DFT results

DFT (r2SCAN) gives tetragonal Ni₉Ge₂Sb [#123] an electric field gradient Vzz at Ge of -0.59 ×10²¹ V/m², a germanium electric field gradient (EFG) asymmetry parameter of 0.00, a size of the Ge NMR quadrupolar coupling CQ of 2.79 MHz, a highest NQR transition frequency for Ge of 0.465 MHz, an electric field gradient Vzz at Sb of 3.25 ×10²¹ V/m² and an antimony electric field gradient (EFG) asymmetry parameter of 0.00.

DFT (r2SCAN) gives monoclinic ordered ScPtGa₁.₅Al₀.₅ [#8] a bare conduction-electron plasma energy Ep of 4.12 eV, a minimum unscreened plasma energy over polarizations of 3.35 eV, a lowest plasmon frequency of 15.86 eV, a plasmonic FOM (−Re ε/Im ε) at 633 nm of 0.04, a solar absorptance of an opaque sample of 44 % and a luminous transmittance T_lum for a 10 nm thin film of 24 %.

DFT (PBEsol) gives CaNi5 [P6/mmm] (remark: the magnetic order is undecided) a magnetic moment per atom of 0.3 μB/atom.

hybrid DFT (HSE06) gives VOCl3 [Pnma] a calculated direct gap Eg^dir of 3.88 eV and a calculated electronic band gap Eg with SOC included of 3.87 eV.

r2SCAN+rVV10 with HSE06 band edges predicts that hexagonal Sm (0001)/cubic ZnS (110) (remark: this method failed a lab check: a barrier's change between two metals on one substrate; 4f levels left out) has an electron barrier height of 0.953 eV and a hole barrier height of 2.45 eV.

hybrid DFT (HSE06) predicts that Sn migration by the interstitial mechanism in AlN (wurtzite, charge +4) (remark: r2SCAN's barrier changed by -0.40 eV from the smaller supercell to the larger, so it may not be converged in the cell's size; In r2SCAN a form with the displaced host atom further from the guest, or the host further rearranged, lies up to 0.5 eV below the lowest compact form; this method missed its lab check) has a migration barrier in the (0 0 1) plane of 2.67 eV.

r2SCAN+D3(BJ) gives tetragonal LiZn₂ScO₄ [#121] a V/N of 12 Å3/atom.

r2SCAN+rVV10 predicts that hexagonal BaCuAs [#194] has a number of electrons in occupied 4p states per As atom of 4.7 and a barycentre of the filled part of the As 4p band referenced to the Fermi energy of -2.71 eV.

DFT (r2SCAN) gives Ta2NbC2 [C2/c] a modulus of elasticity in shear of 142 GPa, a Young's modulus of elasticity of 359 GPa, a Poisson's ratio (μ) of 0.27, a density of 12.3 g/cc, an inverse volume compressibility of 255 GPa and a Ranganathan–Ostoja-Starzewski anisotropy index of 0.26.

HSE06 with spin–orbit coupling gives holes in YbMg2Sb2 [P-3m1] a maximum PF/τ at 300 K with a Seebeck coefficient of at least 100 μV/K in magnitude of 1.9 ×10¹⁰ W/(m K² s).

DFT (r2SCAN) predicts that monoclinic ordered Ba₀.₅Sr₀.₂₅Ca₀.₂₅O [#10] has a V/N of 18 Å3/atom.

PET-OMAD-S (machine-learned potential) gives a (001)-oriented surface of monoclinic RuPS [#14] (10.8 Å film) a surface energy γ of 1.0 J m⁻².

r2SCAN+rVV10 gives monoclinic BiNiO₂F [#9] a formation energy from the elements of -1.6 eV/atom.

DFT (r2SCAN) gives orthorhombic Rh₂SnAs [#31] an intensity reflection coefficient at 450 nm of 48 %, an intensity reflection coefficient at 550 nm of 49 %, an intensity reflection coefficient at 633 nm of 52 % and an intensity reflection coefficient at 650 nm of 52 %.

hybrid DFT (HSE06) gives a (11-20)-oriented surface of rhombohedral VGaO₂ [#166] (6.9 Å film) (remark: doubtful: it includes the strain energy of another functional's geometry) a surface energy γ of 0.9 J m⁻².

DFT (r2SCAN) predicts that tetragonal V₅Mo₂Al [#139] has a modulus of elasticity in shear of 84.4 GPa, a Young's modulus of elasticity of 223 GPa, a Poisson's ratio (μ) of 0.32, a density of 7.03 g/cc, an inverse volume compressibility of 207 GPa and a Ranganathan–Ostoja-Starzewski anisotropy index of 0.01.

hybrid DFT (HSE06) gives rhombohedral Na₂LaIO₆ [#148] a V/N of 14 Å3/atom.

DFT (r2SCAN) predicts that orthorhombic ordered HgS₀.₇₅Se₀.₂₅ [#31] has a Voigt–Reuss–Hill shear modulus of 13.99 GPa, a Young's modulus E in the Hill approximation of 38.73 GPa, a Poisson's ratio (Voigt–Reuss–Hill average) of 0.384, an isotropic aggregate VP of 3.142 km s⁻¹, a vt (polycrystal) of 1.362 km s⁻¹ and a ΘD (elastic) of 152.8 K.

DFT (r2SCAN) predicts that orthorhombic V₂WIr₅ [#55] has a worst-axis ρ0λ of 20.3 ×10⁻¹⁶ Ω m².

PET-MAD-S 1.6 (machine-learned potential) predicts that KInSi [P-6m2] (remark: without LO-TO splitting) has a highest Γ-point phonon frequency of 326 1/cm.

DFT (r2SCAN) gives cubic V₆RhGe [#200] a V 3d contribution to N(EF) in states per eV per V atom of 1.20, a Rh 4d contribution to N(EF) in states per eV per Rh atom of 0.43, a Ge 4s contribution to N(EF) in states per eV per Ge atom of 0.032 and a Ge 4p contribution to N(EF) in states per eV per Ge atom of 0.18.

r2SCAN+rVV10 gives Co3PdTe8 [C2/m] a stiffness coefficient c11 of 47.4 GPa, a stiffness coefficient c12 of 31.5 GPa, a stiffness coefficient c13 of 33.7 GPa, a stiffness coefficient c22 of 122 GPa, a stiffness coefficient c23 of 56.8 GPa and a stiffness coefficient c33 of 125 GPa.

PET-MAD-S 1.6 (machine-learned potential) gives trigonal ordered Ga₀.₂₅Al₀.₇₅N [#156] a V/N of 11 Å3/atom.

DFT (r2SCAN) predicts that monoclinic Pd₈GaSb₂ [#12] has a mean net atomic charge of Pd from Bader analysis of -0.24 e, a mean net atomic charge of Ga from Bader analysis of 0.66 e and a mean net atomic charge of Sb from Bader analysis of 0.63 e.

hybrid DFT (HSE06) predicts that Ag substituting for Pt (site 1 of 3) in Na3Pt10Si5 [R32] (1 in 20) has a substitution energy E_sub of 0.6 eV.

DFT (r2SCAN) predicts that orthorhombic Pt₂Ag₅Au₅ [#51] (2 + 2 superlattice) has an average distance between Au and its 12 nearest neighbours of 2.899 Å.

hybrid DFT (HSE06) predicts that monoclinic RbLiF₃ [#14] has a calculated bandgap energy of 2.7 eV.

DFT (r2SCAN) gives orthorhombic Sr₂CaMoO₆ [#59] a band gap pressure coefficient of 19.1 meV/GPa, a calculated dE_g/d ln V of -1.84 eV, a calculated derivative of the smallest direct gap with respect to ln V of -0.65 eV and an inverse volume compressibility of 96.6 GPa.

DFT (PBEsol) gives tetragonal SiSe₂ [#122] a bulk elastic modulus of 23 GPa.

DFT (r2SCAN) gives tetragonal Pd₂PtZn₃ [#123] an average QTAIM atomic volume of Pd of 16.6 Å3, an average QTAIM atomic volume of Pt of 18.4 Å3 and an average QTAIM atomic volume of Zn of 10.8 Å3.

DFT (r2SCAN) predicts that weberite Sr₂Sb₂O₇ has a shortest Sb–O bond length of 1.93 Å and a shortest Sr–O bond length of 2.37 Å.

DFT (r2SCAN) gives orthorhombic Cs₂LaScCd₂S₆ [#38] (2 + 2 superlattice) a density of 4.109 g/cc, a mean NN distance of 2.723 Å, a cell length a of 21.66 Å, a cell length b of 4.155 Å, a lattice parameter c of 15.57 Å and an average distance between La and its 6 nearest neighbours of 2.910 Å.